DFT results

## triclinic CuS₆Br₂ (P1̄)
r²SCAN+rVV10 results
cell volume V: 203.3 Å³
number of atoms in the cell: 9

## tetragonal SbAsO₄ (I4₁/a)
r²SCAN+rVV10 results
cell volume V (24 atoms): 287.8 Å³
volume per atom: 11.99 Å³

## rhombohedral LiBrF₂ (R3̄m)
r²SCAN-L results
cell volume V (hexagonal axes, Z = 3): 179.4 Å³

## La4N2S3 (Pnnm)
PBE results
cell volume V (18 atoms): 433.1 Å³
volume per atom: 24.06 Å³

## monoclinic K₅EuTaP₄ (Cc)
r²SCAN+rVV10 results
cell volume V (Z = 4): 1328 Å³
volume per atom: 30.18 Å³

## monoclinic GeSi₅N₈ (Pm)
r²SCAN results
cell volume V: 149.8 Å³
number of atoms in the cell: 14

## Si3Sb4 (P63/m)
PBE results
cell volume V: 461.1 Å³
number of formula units Z: 2

## HfZr4Au (P4/mmm)
PET-OMAD-S (machine-learned potential) results
cell volume V (Z = 1): 127.0 Å³

## rhombohedral FrBe₂BO₃F₂ (R32)
PET-MAD-S 1.6+D3(BJ) (machine-learned potential) results
cell volume V (hexagonal axes, Z = 3): 379.2 Å³
volume per atom: 14.05 Å³

## orthorhombic Mg₂LiCd₃Cu₂ (C222)
vdW-DF-C09 results
cell volume V (Z = 2): 270.4 Å³

## orthorhombic Sc₄N (Cmce)
r²SCAN results
cell volume V: 395.2 Å³
number of formula units Z: 4

## Cs2InCl5 (P4/mmm)
HSE06 results
cell volume V (8 atoms): 298.6 Å³
volume per atom: 37.32 Å³

## rhombohedral SbCrO₃ (R3c)
r²SCAN results
cell volume V (hexagonal axes, 30 atoms): 372.2 Å³

## hexagonal ScN (P6₃/mmc)
PET-MAD-S 1.6 (machine-learned potential) results
cell volume V (4 atoms): 53.27 Å³

## L12 Cu₃Ag
PBEsol results
cell volume V (4 atoms): 50.85 Å³

## Sc5RuAg4 (P4/mmm)
PET-OMat-S (machine-learned potential) results
cell volume V (Z = 1): 195.1 Å³

## Zr2VSi2 (P4/mbm)
PET-OMAD-S (machine-learned potential) results
cell volume V: 165.4 Å³
number of atoms in the cell: 10

## trigonal Y₃ScO₆ (P3m1)
r²SCAN results
cell volume V (10 atoms): 129.3 Å³
volume per atom: 12.93 Å³

## La2NiGaC (P4/mmm)
HISS results
cell volume V: 106.6 Å³
number of formula units Z: 1

## monoclinic ZnCdH₂O₂F₂ (Pm)
PBEsol results
cell volume V (8 atoms): 80.91 Å³

## trigonal Ta₄Nb₅ (P3̄m1)
PBEsol results
cell volume V (9 atoms): 158.2 Å³

## Zn5Si2O8(O2) (C2221)
r²SCAN results
cell volume V: 838.4 Å³
number of atoms in the cell: 68

## tetragonal Nb₂Co (I4/mcm)
r²SCAN+rVV10 results
cell volume V: 183.3 Å³
number of atoms in the cell: 12

## anatase TiO₂
PBEsol results
cell volume V (12 atoms): 135.4 Å³
volume per atom: 11.28 Å³

## CsPbBiF6 (P312)
LDA results
cell volume V: 202.0 Å³
number of formula units Z: 1

## orthorhombic Zr₂V₂SnGe (Imma)
PBEsol results
cell volume V: 426.8 Å³
number of formula units Z: 4
volume per atom: 17.78 Å³

## HfZr3Si8 (Amm2)
PBEsol results
cell volume V: 389.6 Å³
number of atoms in the cell: 24

## rhombohedral Ca₄Ag₃Bi (R3̄m)
r²SCAN results
cell volume V (hexagonal axes): 642.4 Å³
number of atoms in the cell: 24

## orthorhombic PBr₅ (Pbcm)
PBEsol results
cell volume V (Z = 4): 870.4 Å³

## cubic HfSn₅N₈ (F4̄3m)
PET-OMAD-S (machine-learned potential) results
cell volume V (Z = 4): 738.1 Å³
volume per atom: 13.18 Å³

## hexagonal Mn₂VTe₅ (P6̄m2)
r²SCAN+rVV10 results
cell volume V: 209.8 Å³
number of atoms in the cell: 8

## Mo3ZrN4 (P-6m2)
PBEsol results
cell volume V (Z = 1): 82.20 Å³